* cubic YMg (100) on top of cubic calcium oxide (100): r2SCAN+rVV10 (remark: this method failed a lab check: work of separation) work of separation 0.756 J m⁻²
* Rh5Ni (space group P4/mmm): PBEsol+DMFT maximum dynamically screened moment of a d shell in the paramagnetic state 0.223 μ_B, max. instantaneous d moment 1.323 μ_B, mass enhancement m*/m 1.347
* Fe3Sn (space group Pm-3m): r2SCAN 3d-projected electron count per Fe site in the occupied bands 6.8, mean energy of the filled iron 3d states measured from the Fermi level -2.77 eV, 5s-projected electron count per Sn site in the occupied bands 1.5, mean energy of the filled tin 5s states measured from the Fermi level -8.73 eV, 5p-projected electron count per Sn site in the occupied bands 3.3, mean energy of the filled tin 5p states measured from the Fermi level -4.21 eV
* amorphous WO3, interstitial Cu, mean over sites: HSE06 (remark: this method missed its lab check; a learned potential made the glass; only 1 of 6 sites gave a value) vertical CTL (0 → +1) vs. VBM 2.20 eV, vertical CTL (0 → +1) depth from the CBM 1.39 eV
* Al2PAs (space group R-3m), +1.6% biaxial strain in the (0001) plane: PET-OMat-S (machine-learned potential) lowest zone-center optical phonon frequency (negative if imaginary) 63.34 cm-1
* Co4 Mo1 Pt2 Ta1 (space group Amm2), Pd_Co center (site 2 of 2), 1/16 substitution: PBEsol average DOS within approximately ±0.4 eV of the Fermi level 0.870 states/eV per atom, spin polarisation near the Fermi level -7.55 %, total magnetic moment per cell 4.189 μ_B, highest spin moment of any atom 0.432 μ_B
* Be1 I4 Sr1 (space group I4_1/a), (110) surface: r2SCAN surface energy 0.1 J m⁻²
* B2 Er1 Fe2 (space group I4/mmm): r2SCAN mean onsite force constant of the erbium atoms 194 N/m, mean onsite force constant of the iron atoms 246 N/m, mean onsite force constant of the boron atoms 140 N/m
* Ba2 Li2 N4 U1 (space group C2/m): r2SCAN + spin-orbit coupling spin-splitting energy ΔE (VB) 0.00 meV, valence-band spin-splitting coefficient α 0.00 eV Å, spin-splitting energy ΔE (CB) 0.00 meV, conduction band spin splitting parameter αc 0.00 eV Å
* Fe1 Ga1 Nb1 Ni1 (space group I-4m2): r2SCAN net magnetic moment μ 0.0 μB/atom
* amorphous aluminum boron oxide (B/(Al+B) = 0.3): r2SCAN+rVV10 (remark: a learned potential made the glass) dens. 2.845 g/cm3, Young's modulus 125.457 GPa, cation coordination number (mean) 4.225, average distance between bonded atoms 1.723 Å, formation energy relative to the pure elements -3.005 eV per atom
* Al3 Li2 O6 Pt1 (space group R-3m): r2SCAN average interband ε2 from 800 to 2500 nm 2.8, mean absorption cross section per unit volume of a small sphere in water at wavelengths from 700 to 1350 nm 21.3 μm² per μm³, mean absorption cross section per unit volume of a small sphere in water at wavelengths from 400 to 700 nm 14.1 μm² per μm³